{"compound": "K2CaMnV2O8", "space_group": "P-3m1", "method": "r2SCAN meta-GGA", "cell volume V [Å³]": 193.3, "number of formula units Z": 1}
{"compound": "TlMgScCl6", "space_group": "P312", "method": "r2SCAN meta-GGA", "volume of the unit cell (Z = 1) [Å³]": 259.5}
{"compound": "CsTaF6", "space_group": "Fm-3m", "method": "HSE06 hybrid DFT", "unit-cell volume (Z = 4) [Å³]": 965.8, "volume per atom [Å³]": 30.18}
{"compound": "Rh2PdPtIn2Sb2", "space_group": "P2/m", "method": "r2SCAN+rVV10", "conventional cell volume [Å³]": 155.4, "number of atoms in the cell": 8}
{"compound": "Ga2PSb", "space_group": "P-4m2", "method": "r2SCAN meta-GGA", "unit cell volume [Å³]": 97.54, "number of atoms in the cell": 4}
{"compound": "Li2SnWO6", "space_group": "R3", "method": "PET-OMat-S+D3(BJ) (machine-learned potential)", "cell volume V (hexagonal axes, Z = 3) [Å³]": 317.9}
{"compound": "B2AsN", "space_group": "P-4m2", "method": "SG4", "unit cell volume [Å³]": 37.46, "number of formula units Z": 1, "volume per atom [Å³]": 9.365}
{"compound": "Mg2ScCu", "space_group": "F-43m", "method": "AM05+SOC", "unit-cell volume (16 atoms) [Å³]": 294.0}
{"compound": "Ag2ZnSiO4", "space_group": "P2/c", "method": "r2SCAN meta-GGA", "unit cell volume (16 atoms) [Å³]": 214.2, "volume per atom [Å³]": 13.39}
{"compound": "CaCO3", "space_group": "R32", "method": "vdW-DF-cx", "cell volume (hexagonal axes, 15 atoms) [Å³]": 186.8}
{"compound": "Al5As3Se3", "space_group": "Pmm2", "method": "DFT (PBEsol)", "volume of the unit cell [Å³]": 262.7, "number of atoms in the cell": 11, "volume per atom [Å³]": 23.88}
{"compound": "Hf4Co2Cd5", "space_group": "P2/m", "method": "BEEF-vdW", "unit cell volume [Å³]": 222.8, "number of atoms in the cell": 11}
{"compound": "KMnBr3", "space_group": "Pnma", "method": "r2SCAN meta-GGA", "cell volume [Å³]": 581.2, "number of formula units Z": 4}
{"compound": "Sr2FeCrSe6", "space_group": "Fm-3m", "method": "DFT (PBEsol)", "unit cell volume (40 atoms) [Å³]": 915.4, "volume per atom [Å³]": 22.88}
{"compound": "LiSrHS", "space_group": "P4/nmm", "method": "r2SCAN meta-GGA", "unit cell volume [Å³]": 138.0, "number of atoms in the cell": 8, "volume per atom [Å³]": 17.25}
{"compound": "Li2Mn4CdP4", "space_group": "P-4m2", "method": "r2SCAN meta-GGA", "unit cell volume [Å³]": 198.7, "number of atoms in the cell": 11}
{"compound": "SiS", "space_group": "P21/c", "method": "HSE06+D3", "cell volume V [Å³]": 170.2, "number of atoms in the cell": 8}
{"compound": "PtZn2Cu4", "space_group": "I4/mmm", "method": "r2SCAN+SOC", "unit cell volume (14 atoms) [Å³]": 194.7}
{"compound": "rock-salt LaTe", "method": "PET-MAD-S 1.6 (machine-learned potential)", "conventional cell volume (8 atoms) [Å³]": 268.4}
{"compound": "Ba2CdO3", "space_group": "P-3m1", "method": "r2SCAN meta-GGA", "volume of the unit cell [Å³]": 108.5, "number of atoms in the cell": 6}
{"compound": "TaGeC2", "space_group": "P6_3mc", "method": "r2SCAN meta-GGA", "volume of the conventional unit cell [Å³]": 106.0, "number of formula units Z": 2}
{"compound": "ordered W0.5Mo0.5Se2", "space_group": "P-6m2", "method": "DFT-LDA", "unit cell volume [Å³]": 116.8, "number of atoms in the cell": 6, "volume per atom [Å³]": 19.46}
{"compound": "Ru3Al", "space_group": "Pm-3n", "method": "PET-OMAD-S (machine-learned potential)", "unit-cell volume [Å³]": 109.5, "number of formula units Z": 2}
{"compound": "Sc6Te5", "space_group": "C2/m", "method": "PET-OMat-S (machine-learned potential)", "unit-cell volume [Å³]": 570.9, "number of atoms in the cell": 22}